First-principles data

Cs4MnFe3O8 (C2) by hybrid DFT (HSE06) → volume of the conventional unit cell 1172 Å³, number of atoms in the cell 64, volume per atom 18.32 Å³
MgGa2Te4 (#5) by PET-OMat-S (machine-learned potential) → unit cell volume 468.4 Å³, number of atoms in the cell 14